Calculated properties

We ran r2SCAN+U+rVV10 shifted to the HSE06 gap on TlNpVCl6 [P-31c] and found that its ordinary-ray index of refraction at a wavelength of 589 nm is 1.82 and its n$_c$(589 nm) is 1.79.

We ran r²SCAN on Al3 Ge3 Sr1 [R-3] and found that its L* value is 66, its CIELAB red-green coordinate a* is -4, its colour coordinate b* is -7 and its chroma C* is 8.